Computed values

Sn2AsTe in R3m by r2SCAN+rVV10 -> net moment m per formula unit 0.00 μB
Hf4NbC5 in I4/mmm by r2SCAN -> magnetic moment 0.00 μB/formula unit
gadolinium cobalt oxide GdCo₃O₆ in No. 12 by r2SCAN+U -> magnetic moment per formula unit 7.0 μB
Ba3AlP3 in Cmce by r2SCAN+rVV10 -> net moment m per formula unit 0.00 μB
D019 InNi₃ by mBEEF (remark: other calculations of this phase find no net moment) -> net magnetisation 1.19 μB per formula unit
TaMoCo₅Ni intermetallic in No. 123 by MGGAC (remark: another spin order may be lower) -> net moment per formula unit 2.00 μB
Ge₂O₆Th in No. 155 by r2SCAN -> net moment m per formula unit 0.00 μB
Au₄Al intermetallic in No. 87 by PBE -> total spin moment 0.00 μB/formula unit